r2SCAN+rVV10 with HSE06 band edges gives F-43m ZnSe(110) on Cmce LaOS(111) a valence band offset Ev(ZnSe) − Ev(LaOS) of -1.74 eV and a conduction band offset Ec(ZnSe) − Ec(LaOS) of -1.91 eV.

r2SCAN+rVV10 with HSE06 band edges gives P3121 Te(10-10) on P21/c Bi2O3(010) a valence band offset Ev(Te) − Ev(Bi2O3) of 1.61 eV.

r2SCAN+rVV10 with HSE06 band edges gives a ZnO(0001)A (P6_3mc)/WSe2(0001) (P6_3/mmc) heterostructure a valence band offset Ev(ZnO) − Ev(WSe2) of -0.59 eV and a conduction band offset Ec(ZnO) − Ec(WSe2) of 0.52 eV.

r2SCAN+rVV10 with HSE06 band edges predicts that a TiS2(0001) (P-3m1)/WSe2(0001) (P6_3/mmc) heterostructure has a valence band offset Ev(TiS2) − Ev(WSe2) of -0.0306 eV and a conduction band offset Ec(TiS2) − Ec(WSe2) of -0.832 eV.

r2SCAN+rVV10 with HSE06 band edges predicts that an AgInTe2(001) (I-42d)/HgCdTe2(001) (P-4m2) [zincblende (100)] heterostructure (remark: not checked against measurements) has a valence band offset Ev(AgInTe2) − Ev(HgCdTe2) of 0.13 eV and a conduction band offset Ec(AgInTe2) − Ec(HgCdTe2) of 0.49 eV.

r2SCAN+rVV10 with HSE06 band edges gives P21/c GeS2(001) on I222 Ag2BaSnS4(010) a valence band offset Ev(GeS2) − Ev(Ag2BaSnS4) of -1.88 eV and a conduction band offset Ec(GeS2) − Ec(Ag2BaSnS4) of 0.26 eV.

r2SCAN+rVV10 with HSE06 band edges gives a ZnTe(110) (F-43m)/MgTe2O5(110) (Pbcn) heterostructure, lattice match 2 a valence band offset Ev(ZnTe) − Ev(MgTe2O5) of 1.60 eV and a conduction band offset Ec(ZnTe) − Ec(MgTe2O5) of 0.363 eV.

r2SCAN+rVV10 with HSE06 band edges gives a PbS(110) (Fm-3m)/BaBiO3(10-1) (C2/m) heterostructure a valence band offset Ev(PbS) − Ev(BaBiO3) of 0.733 eV and a conduction band offset Ec(PbS) − Ec(BaBiO3) of 0.588 eV.

r2SCAN+rVV10 with HSE06 band edges gives a HfSe3(001) (P2_1/m)/CdZnTe2(100) (P-4m2) [zincblende (110)] heterostructure a valence band offset Ev(HfSe3) − Ev(CdZnTe2) of -0.24 eV and a conduction band offset Ec(HfSe3) − Ec(CdZnTe2) of -0.94 eV.

r2SCAN+rVV10 with HSE06 band edges gives I-42d ZnSnAs2(100) on C2/m Al2O3(100) a valence band offset Ev(ZnSnAs2) − Ev(Al2O3) of 3.93 eV and a conduction band offset Ec(ZnSnAs2) − Ec(Al2O3) of -2.06 eV.

r2SCAN+rVV10 with HSE06 band edges predicts that a BiSe2(100) (C2/m)/CuInSe2(110) (I-42d) heterostructure has a valence band offset Ev(BiSe2) − Ev(CuInSe2) of -0.513 eV.

r2SCAN+rVV10 with HSE06 band edges predicts that Pnma LaYO3(001) on F-43m CdSe(110) has a valence band offset Ev(LaYO3) − Ev(CdSe) of -0.838 eV and a conduction band offset Ec(LaYO3) − Ec(CdSe) of 4.13 eV.

r2SCAN+rVV10 with HSE06 band edges gives a CrN(100) (Fm-3m)/SrHCl(001) (P4/nmm) heterostructure a valence band offset Ev(CrN) − Ev(SrHCl) of 2.58 eV and a conduction band offset Ec(CrN) − Ec(SrHCl) of -0.84 eV.

r2SCAN+rVV10 with HSE06 band edges predicts that a Ba4Sb2O(001) (I4/mmm)/AlNbO4(20-1) (C2/m) heterostructure has a valence band offset Ev(Ba4Sb2O) − Ev(AlNbO4) of 4.57 eV and a conduction band offset Ec(Ba4Sb2O) − Ec(AlNbO4) of 0.41 eV.

r2SCAN+rVV10 with HSE06 band edges predicts that P42/nmc HfO2(001) on C2/c Nb2O5(111) has a valence band offset Ev(HfO2) − Ev(Nb2O5) of -0.34 eV and a conduction band offset Ec(HfO2) − Ec(Nb2O5) of 1.85 eV.

r2SCAN+rVV10 with HSE06 band edges predicts that a CaS(100) (Fm-3m)/SiSe2(010) (Ibam) heterostructure, lattice match 2 has a valence band offset Ev(CaS) − Ev(SiSe2) of 0.889 eV and a conduction band offset Ec(CaS) − Ec(SiSe2) of 1.63 eV.

r2SCAN+rVV10 with HSE06 band edges gives a SrSnO3(001) (Pnma)/Ga2AsP(100) (P-4m2) [zincblende (110)] heterostructure a valence band offset Ev(SrSnO3) − Ev(Ga2AsP) of -3.44 eV and a conduction band offset Ec(SrSnO3) − Ec(Ga2AsP) of -1.63 eV.

r2SCAN+rVV10 with HSE06 band edges gives a BaSnF6(01-12) (R-3)/Al2O3(01-12) (R-3c) heterostructure, lattice match 2 a valence band offset Ev(BaSnF6) − Ev(Al2O3) of -2.68 eV and a conduction band offset Ec(BaSnF6) − Ec(Al2O3) of -3.13 eV.

r2SCAN+rVV10 with HSE06 band edges gives I4/mmm Ba4As2O(101) on Immm LiC(101), fit 3 a valence band offset Ev(Ba4As2O) − Ev(LiC) of 3.96 eV and a conduction band offset Ec(Ba4As2O) − Ec(LiC) of 0.448 eV.

r2SCAN+rVV10 with HSE06 band edges predicts that a SiB3(110) (Imma)/ZrO2(111) (Fm-3m) heterostructure has a valence band offset Ev(SiB3) − Ev(ZrO2) of 3.06 eV and a conduction band offset Ec(SiB3) − Ec(ZrO2) of 0.26 eV.

r2SCAN+rVV10 with HSE06 band edges predicts that a ZnTe(110) (F-43m)/Na2Te(110) (Fm-3m) heterostructure has a valence band offset Ev(ZnTe) − Ev(Na2Te) of 0.87 eV and a conduction band offset Ec(ZnTe) − Ec(Na2Te) of 0.18 eV.

r2SCAN+rVV10 with HSE06 band edges gives a NaI(100) (Fm-3m)/ScAuSn(110) (F-43m) heterostructure, lattice match 3 a valence band offset Ev(NaI) − Ev(ScAuSn) of -2.78 eV and a conduction band offset Ec(NaI) − Ec(ScAuSn) of 1.53 eV.

r2SCAN+rVV10 with HSE06 band edges predicts that an As2Te3(001) (C2/m)/TbAsO4(100) (I4_1/amd) heterostructure (remark: 4f levels left out) has a valence band offset Ev(As2Te3) − Ev(TbAsO4) of 3.82 eV and a conduction band offset Ec(As2Te3) − Ec(TbAsO4) of -1.52 eV.

r2SCAN+rVV10 predicts that P-4m2 AlGaAs2(112) [zincblende (110)] on P-4m2 InGaAs2(100) [zincblende (110)], fit 4 (remark: not checked against measurements) has a valence band offset Ev(AlGaAs2) − Ev(InGaAs2) of -0.43 eV and a conduction band offset Ec(AlGaAs2) − Ec(InGaAs2) of 0.71 eV.